At the DFT-r2SCAN level, cubic Zr$_6$Pt$_7$Al$_{16}$ (Fm-3m) (remark: without LO-TO splitting) shows a highest-frequency Γ mode without LO–TO splitting of 405 1/cm. According to PET-OMat-S (machine-learned potential), trigonal NbWMoO$_9$ (P3m1) (remark: without LO-TO splitting) has a highest-frequency Γ mode without LO–TO splitting of 939 1/cm. According to PET-OMat-S (machine-learned potential), ScV3N4 (Cmmm) (remark: without LO-TO splitting) has a highest-frequency Γ mode without LO–TO splitting of 661 1/cm. At the DFT-r2SCAN level, monoclinic Sc$_4$GeSe$_2$S (P2/m) (remark: without LO-TO splitting) shows a highest-frequency Γ mode without LO–TO splitting of 293 1/cm. At the DFT-r2SCAN level, Zr4Nb3 (I4/mmm) (on the lattice of Ta4Nb3) (remark: without LO-TO splitting) shows a highest-frequency Γ mode without LO–TO splitting of 207 1/cm. According to rVV10, C8H28F6N2O4V2 (P-1) (at 0.5 GPa) (remark: without LO-TO splitting) has a highest-frequency Γ mode without LO–TO splitting of 3204 1/cm. According to DFT-PBEsol, hexagonal RbBrF$_2$ (P6$_3$/mmc) (remark: without LO-TO splitting) has a highest-frequency Γ mode without LO–TO splitting of 507 1/cm. According to r2SCAN+rVV10, tetragonal TlAlSe$_2$ (I4/mcm) (remark: without LO-TO splitting) has a highest-frequency Γ mode without LO–TO splitting of 407 1/cm. At the r2SCANh level, rhombohedral CdGa$_{18}$P$_{18}$S (R3) (remark: without LO-TO splitting) shows a highest-frequency Γ mode without LO–TO splitting of 402 1/cm. At the DFT-r2SCAN level, orthorhombic MoAl (Cmmm) (remark: without LO-TO splitting) shows a highest-frequency Γ mode without LO–TO splitting of 367 1/cm. At the SevenNet-0+D3(BJ) (machine-learned potential) level, BaS2O6 (R3) (remark: without LO-TO splitting) shows a highest-frequency Γ mode without LO–TO splitting of 1134 1/cm. At the r2SCAN+rVV10 level, Ta$_2$AlC MAX phase (P6$_3$/mmc) (remark: without LO-TO splitting) shows a highest-frequency Γ mode without LO–TO splitting of 673 1/cm. At the r2SCAN+U level, Mg2FeAsO6 (R3) (remark: without LO-TO splitting) shows a highest-frequency Γ mode without LO–TO splitting of 730 1/cm. At the MACE-MPA-0+D3(BJ) (machine-learned potential) level, rhombohedral KGaC$_2$O$_6$ (R-3) (remark: without LO-TO splitting) shows a highest-frequency Γ mode without LO–TO splitting of 1370 1/cm. According to r2SCAN+rVV10, monoclinic Li$_2$Sn(OH)$_6$·2H$_2$O (P2$_1$/c) (remark: without LO-TO splitting) has a highest-frequency Γ mode without LO–TO splitting of 3544 1/cm. According to DFT-PBEsol, tetragonal CoNi$_2$Ga (P4/mmm) (ε = -3% along [001], all other strain components zero) (remark: without LO-TO splitting) has a highest-frequency Γ mode without LO–TO splitting of 304 1/cm. According to PET-OMat-S (machine-learned potential), MgNi2Sb (Fm-3m) (remark: without LO-TO splitting) has a highest-frequency Γ mode without LO–TO splitting of 270 1/cm. At the DFT-PBEsol level, hexagonal Zr$_3$Rh$_2$PdAl$_3$ (P-62m) (remark: without LO-TO splitting) shows a highest-frequency Γ mode without LO–TO splitting of 331 1/cm. According to DFT-PBEsol, tetragonal ZrAuRh (I4mm) (remark: without LO-TO splitting) has a highest-frequency Γ mode without LO–TO splitting of 187 1/cm. At the DFT-PBEsol level, rhombohedral Zn$_2$ScIn$_3$O$_8$ (R-3m) (remark: without LO-TO splitting) shows a highest-frequency Γ mode without LO–TO splitting of 588 1/cm. According to DFT-PBEsol, trigonal MgBe$_2$As$_2$ (P-3m1) (remark: without LO-TO splitting) has a highest-frequency Γ mode without LO–TO splitting of 482 1/cm. At the PET-MAD-S 1.6 (machine-learned potential) level, orthorhombic Zn$_4$S$_3$Se (Pmm2) (remark: without LO-TO splitting) shows a highest-frequency Γ mode without LO–TO splitting of 327 1/cm. According to SevenNet-l3i5 (machine-learned potential), tetragonal Mg$_7$MnO$_8$ (P4/mmm) (remark: without LO-TO splitting) has a highest-frequency Γ mode without LO–TO splitting of 531 1/cm. According to SevenNet-0+D3(BJ) (machine-learned potential), Sr2Ca2PBiO (I4mm) (remark: without LO-TO splitting) has a highest-frequency Γ mode without LO–TO splitting of 267 1/cm.